DFT results

Calculations on SrMnP (P4/nmm) (at 3 GPa) with LDA yield a magnetization M of 0.45 μB/atom.
With r2SCAN, we obtain for Ba3ZrO5 (P-4n2) a magnetization M of 0.00 μB/atom.
Calculations on GdRuO3 (Pnma, No. 62) with r2SCAN yield a magnetization M of 0.00 μB/atom.
Calculations on BaIrSiO6 (P312, No. 149) (under uniaxial strain of +2% in the [11-20] direction, other dimensions fixed) with optB86b-vdW yield a magnetization M of 0.17 μB/atom.
Calculations on Tl2CdO2 (P6_3mc, No. 186) with r2SCAN yield a magnetization M of 0.00 μB/atom.
Calculations on ordered Hf0.75Zr0.25Co (R-3m, No. 166) with r2SCAN yield a magnetization M of 0.48 μB/atom.
With r²SCANh, we obtain for Cu16B16PoSe16S15 (P1) a magnetization M of 0.00 μB/atom.
With r2SCAN, we obtain for CrCo2PtN (P4/mmm, No. 123) a magnetization M of 1.26 μB/atom.
Calculations on YbRhCu (Imma, No. 74) with r2SCAN yield a magnetization M of 0.00 μB/atom.
Calculations on TlNi2GeO3(AsO4) (R-3, No. 148) with r²SCAN+U yield a magnetization M of 0.00 μB/atom.
Calculations on Mn2FeNbO6 (R3, No. 146) with r²SCAN+U yield a magnetization M of 0.00 μB/atom.
Calculations on Sc2Al5Si (P4/mmm, No. 123) with r²SCAN+rVV10 yield a magnetization M of 0.00 μB/atom.
Calculations on LiFePb2O6 (R3, No. 146) with PBEsol+SOC yield a magnetization M of 0.13 μB/atom.
Calculations on aluminium nitride (Fm-3m, No. 225) with HSE06 yield a magnetization M of 0.00 μB/atom.
With r2SCAN, we obtain for Ti2V2Ru (I4/mmm) a magnetization M of 0.00 μB/atom.
With r2SCAN, we obtain for LaRuB (P2_1/c, No. 14) a magnetization M of 0.00 μB/atom.
Calculations on Y2CoNi (Amm2, No. 38) with r2SCAN yield a magnetization M of 0.00 μB/atom.
With r²SCAN+U, we obtain for TlV4O8 (Cm, No. 8) a magnetization M of 0.38 μB/atom.
With r2SCAN, we obtain for La3Fe4Ga4 (I-43m, No. 217) a magnetization M of 0.00 μB/atom.
Calculations on Ag3AlP2 (I-42d, No. 122) with r²SCAN+rVV10 yield a magnetization M of 0.00 μB/atom.
Calculations on Zr5V5Si6 (Amm2, No. 38) with r2SCAN yield a magnetization M of 0.08 μB/atom.
With HSE06, we obtain for Cs3As7 (F-43m, No. 216) a magnetization M of 0.00 μB/atom.
With HSE06, we obtain for ordered CdSe0.5S0.5 (Pna2_1, No. 33) a magnetization M of 0.00 μB/atom.
With r²SCAN+U, we obtain for Ni2PdO4 (Cmmm) a magnetization M of 0.00 μB/atom.